Simulation summary

We ran r2SCAN+rVV10 on triclinic C12H14Br2N2PdS (P-1, No. 2) and found that its energy above hull is 229 meV/atom, its cohesive energy is 4.63 eV/atom and its density is 2.32 g/cm³.
When monoclinic PaZrI4 (Cm, No. 8) is calculated with r2SCAN+rVV10, the energy above hull is 67 meV/atom, the cohesive energy is 4.06 eV/atom, the density is 6.72 g/cm³ and the formation energy with spin-orbit coupling is -0.940 eV/atom.
We ran r2SCAN+rVV10 on rhombohedral In4Br7 (R-3m, No. 166) and found that its energy above hull is 35 meV/atom, its cohesive energy is 2.76 eV/atom and its density is 4.50 g/cm³.
We ran DFT (r2SCAN) on sulvanite-type Cu3TaSe4 (P-43m) and found that its energy above hull is 0.0 meV/atom, its cohesive energy is 4.32 eV/atom, its density is 6.27 g/cm³ and its formation energy with spin-orbit coupling is -0.598 eV/atom.
We ran DFT (r2SCAN) on Cs2Si(OH)6 (R-3) and found that its energy above hull is 75 meV/atom, its cohesive energy is 4.07 eV/atom and its density is 3.49 g/cm³.
When monoclinic Na3NiPd3O8 (C2/m, No. 12) is calculated with r2SCAN+U, the energy above hull is 66 meV/atom and the density is 5.51 g/cm³.
We ran r2SCAN+rVV10 on monoclinic C2H3CuN4 (P21/c, No. 14) and found that its energy above hull is 148 meV/atom, its cohesive energy is 4.60 eV/atom and its density is 2.64 g/cm³.
We ran r2SCAN+rVV10 on monoclinic Tl3Pr2NdTe6 (C2/m, No. 12) (remark: 4f levels left out) and found that its energy above hull is 0.0 meV/atom, its density is 6.90 g/cm³ and its formation energy with spin-orbit coupling is -1.216 eV/atom.
We ran r2SCAN+rVV10 on KAg2Zn2Cl7 (R32) and found that its energy above hull is 124 meV/atom, its cohesive energy is 2.86 eV/atom and its density is 2.54 g/cm³.
When triclinic C24H26N8 (P-1, No. 2) is calculated with r2SCAN+rVV10, the energy above hull is 210 meV/atom, the cohesive energy is 4.90 eV/atom and the density is 1.39 g/cm³.
We ran r2SCAN+U+rVV10 on Cs2TlVI6 (C2/m) and found that its energy above hull is 38 meV/atom, its density is 4.89 g/cm³ and its formation energy with spin-orbit coupling is -1.057 eV/atom.
We ran DFT (r2SCAN) on Na3OsO4 (P2/c) and found that its energy above hull is 0.0 meV/atom, its cohesive energy is 4.44 eV/atom, its density is 5.73 g/cm³ and its formation energy with spin-orbit coupling is -1.601 eV/atom.
When monoclinic CeU2O7 (C2/m, No. 12) is calculated with r2SCAN+U, the energy above hull is 62 meV/atom and the density is 9.02 g/cm³.
When Bi12NiO20 (C2) is calculated with r2SCAN+U, the energy above hull is 45 meV/atom, the density is 9.08 g/cm³ and the formation energy with spin-orbit coupling is -1.136 eV/atom.
We ran r2SCAN+rVV10 on monoclinic Rb2CeScSe4 (P2/m, No. 10) and found that its energy above hull is 29 meV/atom, its cohesive energy is 4.54 eV/atom and its density is 4.64 g/cm³.
We ran DFT (r2SCAN) on monoclinic Ba2Cu2US5 (C2/m, No. 12) and found that its energy above hull is 0.0 meV/atom, its cohesive energy is 4.92 eV/atom and its density is 5.66 g/cm³.
We ran DFT (r2SCAN) on hexagonal BaMgSiO4 (barium magnesium orthosilicate) (P63, No. 173) and found that its energy above hull is 22 meV/atom, its cohesive energy is 5.99 eV/atom and its density is 4.00 g/cm³.
When monoclinic Mg2MoO4(SeO3) (P21, No. 4) is calculated with DFT (r2SCAN), the energy above hull is 5 meV/atom, the cohesive energy is 5.03 eV/atom and the density is 3.66 g/cm³.
We ran r2SCAN+rVV10 on monoclinic Ba3Si2As4 (C2/c, No. 15) and found that its energy above hull is 0.0 meV/atom, its cohesive energy is 4.17 eV/atom and its density is 4.69 g/cm³.
We ran r2SCAN+U on monoclinic VSbO2Br (P21/m, No. 11) and found that its energy above hull is 196 meV/atom, its density is 5.30 g/cm³ and its formation energy with spin-orbit coupling is -1.496 eV/atom.
We ran r2SCAN+rVV10 on Tl3Sr2PaSe6 (C2/m) and found that its energy above hull is 0.0 meV/atom, its cohesive energy is 4.29 eV/atom, its density is 6.68 g/cm³ and its formation energy with spin-orbit coupling is -1.429 eV/atom.
When rhombohedral TlCeIn2I6 (R3, No. 146) is calculated with r2SCAN+U, the energy above hull is 39 meV/atom and the density is 4.59 g/cm³.
We ran r2SCAN+U on ZnFe2F6 (P42/mnm) and found that its energy above hull is 4 meV/atom and its density is 4.48 g/cm³.
Measurements on Na2Ni(SO4)2·4H2O (P21/c) find a density of 2.43 g/cm³ (nickelblödite). When blödite-type Na2Ni(SO4)2·4H2O is calculated with r2SCAN+U, the energy above hull is 0.0 meV/atom and the density is 2.53 g/cm³.
We ran r2SCAN+rVV10 on tetragonal Cs10Te4S (I4/m, No. 87) and found that its energy above hull is 27 meV/atom, its cohesive energy is 2.63 eV/atom, its density is 3.78 g/cm³ and its formation energy with spin-orbit coupling is -1.233 eV/atom.
In the lab, TlCu3S2 (C2/m) shows a formation enthalpy of -145.8 kJ/mol (298 K, EMF). We ran DFT (r2SCAN) on monoclinic TlCu3S2 (C2/m, No. 12) and found that its energy above hull is 9 meV/atom, its cohesive energy is 3.57 eV/atom, its density is 7.07 g/cm³ and its formation energy with spin-orbit coupling is -0.265 eV/atom.
When monoclinic Rb2NiIO6 (C2/m, No. 12) is calculated with DFT (r2SCAN), the energy above hull is 69 meV/atom, the cohesive energy is 3.49 eV/atom, the density is 4.51 g/cm³ and the formation energy with spin-orbit coupling is -1.038 eV/atom.
We ran r2SCAN+rVV10 on C8H4O4Sn (C2) and found that its energy above hull is 233 meV/atom, its cohesive energy is 5.54 eV/atom, its density is 2.50 g/cm³ and its formation energy with spin-orbit coupling is -0.486 eV/atom.
When trigonal YMgCuP2 (P3m1, No. 156) is calculated with DFT (r2SCAN), the energy above hull is 0.0 meV/atom, the cohesive energy is 4.36 eV/atom and the density is 4.19 g/cm³.
When Ba2Rh3O8 (C2/m) is calculated with DFT (r2SCAN), the energy above hull is 40 meV/atom, the cohesive energy is 4.93 eV/atom and the density is 6.16 g/cm³.
When orthorhombic Li8P2Se (Immm, No. 71) is calculated with DFT (r2SCAN), the energy above hull is 39 meV/atom, the cohesive energy is 2.92 eV/atom and the density is 2.05 g/cm³.
We ran DFT (r2SCAN) on monoclinic Tl2AcReO6 (C2/m, No. 12) and found that its energy above hull is 53 meV/atom, its cohesive energy is 5.22 eV/atom, its density is 9.31 g/cm³ and its formation energy with spin-orbit coupling is -1.944 eV/atom.